Simulation summary

With revTPSS, we obtain for λ-manganese dioxide (remark: not the ground state) a total spin moment of 3.0 μB per formula unit.
With r2SCAN+rVV10, we obtain for trigonal K2B3C3 (space group P321) a net moment per formula unit of 0.00 μB.
With DFT-r2SCAN, we obtain for hexagonal Zr2Fe3Ge (space group P6_3/mmc) a net moment of 4.58 μB/formula unit.
With PBE+U, we obtain for La2VO5 (space group I4/m) a total magnetic moment of 0.00 μB per formula unit.
Calculations on tetragonal LiBi3 (space group P4/mmm) with r2SCAN+rVV10 yield a total spin moment per formula unit of 0.00 μB.
With r2SCAN+U, we obtain for BaCu2Ge2O7 (space group Pnma) a net magnetic moment of 0.00 μB per formula unit.
Calculations on rhombohedral strontium nitride chloride (space group R-3m) with DFT-PBE yield a magnetic moment per formula unit of 0.00 μB.
Calculations on tetragonal Mn2FeCo (space group P4/mmm) with SCAN (remark: other calculations of this phase find no net moment) yield a net moment of 7.19 μB/formula unit.
Calculations on orthorhombic Ti5VRh6 (space group Immm) with DFT (LDA) yield a magnetic moment per formula unit of 0.00 μB.
With PBEsol+SOC, we obtain for VFeCoSi (space group F-43m) a total spin moment per formula unit of 1.91 μB.
Calculations on monoclinic Cs2Cd2O3 (space group C2/m) with DFT-r2SCAN yield a magnetic moment of 0.00 μB/formula unit.
With PBEsol+SOC, we obtain for cubic Ni7Zn (space group Fm-3m) (remark: doubtful) a net magnetic moment of 3.04 μB per formula unit.
Calculations on Sr2ZnP2 (space group Cmc21) with HSEsol yield a magnetic moment of 0.00 μB per formula unit.
Calculations on tetragonal Cd2SnSiAs4 (space group I-4) with r2SCAN+rVV10 yield a net moment per formula unit of 0.00 μB.
Calculations on tetragonal Y7Pt8As5 (space group P4/mmm) with DFT-r2SCAN yield a total magnetic moment of 0.00 μB/formula unit.
With DFT-HSE06, we obtain for tetragonal NdZnAsO (space group P4/nmm) (remark: 4f moments left out) a total magnetic moment per formula unit of 0.00 μB.